Calculations on Sr$_{2}$Ti$_{2}$Sb$_{2}$OF$_{2}$ (space group I4/mmm) with r²SCAN yield an energy above the hull (EAH) of 0.0 meV atom⁻¹, a cohesive energy of 5.00 eV atom⁻¹, a DOS at E$_{F}$ of 0.02 per eV per atom, a γ$_{band}$ of 0.54 mJ/(mol K²), a ρ of 5.31 g cm⁻³ and a formation enthalpy with spin-orbit coupling of -2.479 eV atom⁻¹.
With r²SCAN, we obtain for intermetallic YPdGa$_{2}$ (space group Cmcm) an energy above the hull (EAH) of 0.0 meV atom⁻¹, a cohesive energy of 4.33 eV atom⁻¹, a DOS at E$_{F}$ of 0.38 per eV per atom, a γ$_{band}$ of 3.56 mJ/(mol K²) and a ρ of 7.58 g cm⁻³.
Calculations on ordered W$_{0.25}$Mo$_{0.75}$ (space group R$\bar{3}$m) with r²SCAN yield an energy above the hull (EAH) of 4 meV atom⁻¹, a cohesive energy of 6.21 eV atom⁻¹, a DOS at E$_{F}$ of 0.50 per eV per atom, a γ$_{band}$ of 1.19 mJ/(mol K²), a ρ of 12.46 g cm⁻³ and a formation enthalpy with spin-orbit coupling of 0.005 eV atom⁻¹.
Calculations on intermetallic Y$_{3}$Mg$_{3}$PtAu$_{2}$ (space group P$\bar{6}$2m) with r²SCAN yield an energy above the hull (EAH) of 10 meV atom⁻¹, a cohesive energy of 4.16 eV atom⁻¹, a DOS at E$_{F}$ of 0.84 per eV per atom, a γ$_{band}$ of 17.82 mJ/(mol K²), a ρ of 7.71 g cm⁻³ and a formation enthalpy with spin-orbit coupling of -0.838 eV atom⁻¹.
With r²SCAN, we obtain for intermetallic La$_{3}$Ni$_{2}$Rh$_{4}$ (space group P$\bar{1}$) an energy above the hull (EAH) of 11 meV atom⁻¹, a cohesive energy of 5.37 eV atom⁻¹, a DOS at E$_{F}$ of 0.59 per eV per atom, a γ$_{band}$ of 12.42 mJ/(mol K²) and a ρ of 9.79 g cm⁻³.
Calculations on intermetallic MgIr$_{4}$Ga$_{3}$ (space group P4/mmm) with r²SCAN yield an energy above the hull (EAH) of 0.0 meV atom⁻¹, a cohesive energy of 5.37 eV atom⁻¹, a DOS at E$_{F}$ of 0.14 per eV per atom, a γ$_{band}$ of 2.56 mJ/(mol K²), a ρ of 14.97 g cm⁻³ and a formation enthalpy with spin-orbit coupling of -0.500 eV atom⁻¹.
Calculations on LiTl$_{3}$Sb$_{2}$Se$_{6}$ (space group C2/m) with r²SCAN+rVV10 yield an energy above the hull (EAH) of 26 meV atom⁻¹, a cohesive energy of 3.01 eV atom⁻¹, a DOS at E$_{F}$ of 0.39 per eV per atom, a γ$_{band}$ of 10.9 mJ/(mol K²), a ρ of 7.16 g cm⁻³ and a formation enthalpy with spin-orbit coupling of -0.443 eV atom⁻¹.
With r²SCAN, we obtain for eta-Ti$_{4}$Ni$_{2}$N an energy above the hull (EAH) of 0.0 meV atom⁻¹, a cohesive energy of 5.58 eV atom⁻¹, a DOS at E$_{F}$ of 0.79 per eV per atom, a γ$_{band}$ of 13.02 mJ/(mol K²) and a ρ of 6.02 g cm⁻³.